Calculated properties

At the r2SCAN+rVV10 level, C5H11N (space group P2_1/c) shows an n-type DOS effective mass of 1.8 mₑ, a CB effective density of states at room temperature of 6.1e+19 per cm³, an energy separation to the next conduction band of 0.31 eV, a valence-band hole effective mass of 5.5 mₑ, a hole density-of-states effective mass of 5.5 mₑ and an effective density of states in the valence band at room temperature of 3.3e+20 per cm³.

According to r2SCAN+rVV10, Rb2CuCl7 (space group I4/mmm) has an n-type DOS effective mass of 2.0 mₑ, a CB effective density of states at room temperature of 7.1e+19 per cm³, an energy separation to the next conduction band of 1.68 eV, a valence-band hole effective mass of 1.7 mₑ, a hole density-of-states effective mass of 10 mₑ and an effective density of states in the valence band at room temperature of 8.3e+20 per cm³.